{"formula": "AgCdGaTe3", "sg": "Cm, monoclinic", "case": "300 K", "xc": "r²SCAN+rVV10", "median phonon mean free path for heat conduction [nm]": 53, "median heat-carrier speed [km/s]": 1.6, "median relaxation time of heat-carrying phonons [ps]": 24}
{"formula": "NaFePO4", "sg": "Pnma, orthorhombic", "case": "600 K", "xc": "r²SCAN+U", "median phonon mean free path for heat conduction [nm]": 5.8, "median heat-carrier speed [km/s]": 3.0, "median relaxation time of heat-carrying phonons [ps]": 1.7}
{"formula": "GeP2", "sg": "Pbam", "case": "at 600 K", "xc": "r²SCAN+rVV10", "median phonon mean free path for heat conduction [nm]": 40, "median heat-carrier speed [km/s]": 2.4, "median relaxation time of heat-carrying phonons [ps]": 13}
{"formula": "Ba3OTe2", "sg": "Pnma, orthorhombic", "case": "300 K", "xc": "r²SCAN+rVV10", "median phonon mean free path for heat conduction [nm]": 16, "median heat-carrier speed [km/s]": 1.5, "median relaxation time of heat-carrying phonons [ps]": 11}
{"formula": "L12 TiAl3", "sg": "Pm-3m", "case": "at 300 K", "xc": "r²SCAN", "median phonon mean free path for heat conduction [nm]": 25, "median heat-carrier speed [km/s]": 3.1, "median relaxation time of heat-carrying phonons [ps]": 8.2}
{"formula": "CsW3Br3Cl4", "sg": "P-31c", "case": "at 300 K", "xc": "r²SCAN+U+rVV10", "median phonon mean free path for heat conduction [nm]": 12, "median heat-carrier speed [km/s]": 1.2, "median relaxation time of heat-carrying phonons [ps]": 8.6}
{"formula": "RuSi2", "sg": "Cmce", "case": "at 600 K", "xc": "r²SCAN", "median phonon mean free path for heat conduction [nm]": 28, "median heat-carrier speed [km/s]": 4.1, "median relaxation time of heat-carrying phonons [ps]": 6.4}
{"formula": "MgSb2Se4", "sg": "C2/m, monoclinic", "case": "600 K", "xc": "r²SCAN+rVV10", "median phonon mean free path for heat conduction [nm]": 11, "median heat-carrier speed [km/s]": 1.8, "median relaxation time of heat-carrying phonons [ps]": 5.8}
{"formula": "delafossite YbAgO2", "case": "600 K", "xc": "r²SCAN", "median phonon mean free path for heat conduction [nm]": 14, "median heat-carrier speed [km/s]": 2.5, "median relaxation time of heat-carrying phonons [ps]": 6.0}
{"formula": "Pt3CrO8", "sg": "P63mc, hexagonal", "case": "300 K", "xc": "r²SCAN", "median phonon mean free path for heat conduction [nm]": 170, "median heat-carrier speed [km/s]": 2.8, "median relaxation time of heat-carrying phonons [ps]": 56}
{"formula": "Ba3Sr9Al4O16F4", "sg": "P422, tetragonal", "case": "300 K", "xc": "r²SCAN", "median phonon mean free path for heat conduction [nm]": 15, "median heat-carrier speed [km/s]": 2.9, "median relaxation time of heat-carrying phonons [ps]": 5.0}
{"formula": "ZrSeS", "sg": "P21/m", "case": "at 600 K", "xc": "r²SCAN+rVV10", "median phonon mean free path for heat conduction [nm]": 26, "median heat-carrier speed [km/s]": 3.0, "median relaxation time of heat-carrying phonons [ps]": 10}
{"formula": "RbZn4P3", "sg": "P4/mmm, tetragonal", "case": "300 K", "xc": "r²SCAN", "median phonon mean free path for heat conduction [nm]": 16, "median heat-carrier speed [km/s]": 2.1, "median relaxation time of heat-carrying phonons [ps]": 6.8}
{"formula": "CoGaTeO6", "sg": "P42nm, tetragonal", "case": "300 K", "xc": "r²SCAN+U", "median phonon mean free path for heat conduction [nm]": 110, "median heat-carrier speed [km/s]": 4.3, "median relaxation time of heat-carrying phonons [ps]": 20}
{"formula": "Ba2Y(CO3)2F3", "sg": "Pbcn, orthorhombic", "case": "600 K", "xc": "r²SCAN", "median phonon mean free path for heat conduction [nm]": 8.8, "median heat-carrier speed [km/s]": 2.4, "median relaxation time of heat-carrying phonons [ps]": 3.4}
{"formula": "Ag2CuPTe4", "sg": "I-4, tetragonal", "case": "300 K", "xc": "r²SCAN+rVV10", "median phonon mean free path for heat conduction [nm]": 4.4, "median heat-carrier speed [km/s]": 1.4, "median relaxation time of heat-carrying phonons [ps]": 3.5}
{"formula": "Ca4Se3S", "sg": "P2/c, monoclinic", "case": "300 K", "xc": "r²SCAN+rVV10", "median phonon mean free path for heat conduction [nm]": 55, "median heat-carrier speed [km/s]": 2.7, "median relaxation time of heat-carrying phonons [ps]": 21}
{"formula": "CoGe(BO3)2", "sg": "R-3, rhombohedral", "case": "300 K", "xc": "r²SCAN+U", "median phonon mean free path for heat conduction [nm]": 49, "median heat-carrier speed [km/s]": 4.5, "median relaxation time of heat-carrying phonons [ps]": 11}
{"formula": "Nd2AlO3N", "sg": "I4mm, tetragonal", "case": "600 K", "xc": "r²SCAN", "median phonon mean free path for heat conduction [nm]": 11, "median heat-carrier speed [km/s]": 3.6, "median relaxation time of heat-carrying phonons [ps]": 3.1}
{"formula": "BaMgVF6", "sg": "P-31c", "case": "at 300 K", "xc": "r²SCAN+U", "median phonon mean free path for heat conduction [nm]": 8.7, "median heat-carrier speed [km/s]": 2.5, "median relaxation time of heat-carrying phonons [ps]": 3.3}
{"formula": "LaCu2O4", "sg": "C2/c, monoclinic", "case": "600 K", "xc": "r²SCAN", "median phonon mean free path for heat conduction [nm]": 31, "median heat-carrier speed [km/s]": 2.9, "median relaxation time of heat-carrying phonons [ps]": 9.3}
{"formula": "FeTi2O2(PO4)2", "sg": "P21/c, monoclinic", "case": "600 K", "xc": "r²SCAN+U", "median phonon mean free path for heat conduction [nm]": 4.6, "median heat-carrier speed [km/s]": 3.4, "median relaxation time of heat-carrying phonons [ps]": 1.4}
{"formula": "CaAl2Si2-type BaMg2As2", "sg": "P-3m1, trigonal", "case": "300 K", "xc": "r²SCAN+rVV10", "median phonon mean free path for heat conduction [nm]": 43, "median heat-carrier speed [km/s]": 2.4, "median relaxation time of heat-carrying phonons [ps]": 16}
{"formula": "Li2MnSnS4", "sg": "Pc, monoclinic", "case": "300 K", "xc": "r²SCAN", "median phonon mean free path for heat conduction [nm]": 96, "median heat-carrier speed [km/s]": 2.1, "median relaxation time of heat-carrying phonons [ps]": 40}
{"formula": "Ba2CeSbO6", "sg": "C2/m, monoclinic", "case": "300 K", "xc": "r²SCAN+U", "median phonon mean free path for heat conduction [nm]": 3.0, "median heat-carrier speed [km/s]": 2.2, "median relaxation time of heat-carrying phonons [ps]": 1.7}
{"formula": "BaPtRuO6", "sg": "P312, trigonal", "case": "600 K", "xc": "r²SCAN", "median phonon mean free path for heat conduction [nm]": 6.8, "median heat-carrier speed [km/s]": 2.4, "median relaxation time of heat-carrying phonons [ps]": 3.3}
{"formula": "Hf2ZrN4", "sg": "Cmcm", "case": "at 600 K", "xc": "r²SCAN", "median phonon mean free path for heat conduction [nm]": 6.5, "median heat-carrier speed [km/s]": 2.9, "median relaxation time of heat-carrying phonons [ps]": 2.5}
{"formula": "SrSO3", "sg": "P21/m, monoclinic", "case": "300 K", "xc": "r²SCAN", "median phonon mean free path for heat conduction [nm]": 9.2, "median heat-carrier speed [km/s]": 2.7, "median relaxation time of heat-carrying phonons [ps]": 3.1}
{"formula": "CuZn2AlSe4", "sg": "I-42m, tetragonal", "case": "600 K", "xc": "r²SCAN", "median phonon mean free path for heat conduction [nm]": 67, "median heat-carrier speed [km/s]": 2.4, "median relaxation time of heat-carrying phonons [ps]": 27}
{"formula": "RhOF", "sg": "Pmmn, orthorhombic", "case": "600 K", "xc": "r²SCAN+rVV10", "median phonon mean free path for heat conduction [nm]": 36, "median heat-carrier speed [km/s]": 3.6, "median relaxation time of heat-carrying phonons [ps]": 8.2}
{"formula": "Zn2Mn3O8", "sg": "C2/m, monoclinic", "case": "600 K", "xc": "r²SCAN+U", "median phonon mean free path for heat conduction [nm]": 31, "median heat-carrier speed [km/s]": 4.1, "median relaxation time of heat-carrying phonons [ps]": 6.6}
{"formula": "fingerite (Cu11V6O26)", "case": "600 K", "xc": "r²SCAN", "median phonon mean free path for heat conduction [nm]": 8.1, "median heat-carrier speed [km/s]": 2.7, "median relaxation time of heat-carrying phonons [ps]": 2.7}